DFT results

r²SCAN gives Al3Pt2Y in C2/m, No. 12 a reflectance (450 nm) of 39 %, a reflectance (550 nm) of 55 %, a reflectance (633 nm) of 66 % and a reflectance (650 nm) of 67 %. r²SCAN gives a (101) slab of CoNbB2 in Pnma, No. 62 (outermost layer 2 Co, subsurface 2 B) a moment within spheres of topmost atoms (Co) of 1.52 μB. PBEsol predicts that a (001) slab of Au6Pd2Hf in C2/m, No. 12 (12.3 Å thin film) has a density of states within about 0.2 eV of the Fermi level of 0.359 states/eV per atom. r²SCAN+rVV10 with HSE06 band edges predicts that Fm-3m Al(111) on Cmc21 Si2N2O(100) (remark: this method failed a lab check: a barrier's change between two metals on one substrate) has an electron barrier of 3.39 eV and a hole barrier of 3.26 eV. OFR2 gives Nb2CN in Imm2, No. 44 a density of states within about 0.4 eV of the Fermi level of 0.507 states/eV per atom and an energy of mixing from NbN and NbC in the P-6m2 structure of -30.23 meV/atom. TASK predicts that RhIrMnTa in Pmmm, No. 47 has a net magnetic moment of 0.90 μB per atom. r²SCAN predicts that SnIrSr2N in P4/mmm, No. 123 has a permittivity at 633 nm (ε1) of -8.7 and a permittivity at 633 nm (ε2) of 4.4. r²SCAN+rVV10 gives amorphous Al45Sr33Hf22 oxide (remark: a learned potential made the glass) a density of 5.008 g/cm³, a Young's modulus of 95.280 GPa, a mean coordination of the cations of 5.432, a mean bond length of 2.199 Å and a formation energy of -3.385 eV/atom. HSE06 gives ZrPdSn in F-43m (+2% biaxial strain in the (111) plane) a calculated smallest direct gap of 1.327 eV, an energy relative to the unstrained cell of 12.49 meV/atom and a mean in-plane stress, positive in tension of 4.681 GPa. r²SCAN predicts that RuZrTe in F-43m, No. 216 (remark: signs depend on the cell's orientation) has an ions' part of the Pockels coefficient (r41) of -1.72 pm/V. r²SCAN gives Ga3NiLa4 in Pmm2, No. 25 a width of hyperbolic range of 0.00 eV and a mean interband ε2 from 800 to 2500 nm of 36. r²SCAN predicts that Co2Mn in Cmcm, No. 63 has an elastic constant (C44) of 69.3 GPa, an elastic constant (C55) of 146 GPa and an elastic constant (C66) of 146 GPa.